According to LDA, HfMoCN (space group P3m1) has a cell volume V of 42.16 Å³ and a number of formula units Z of 1.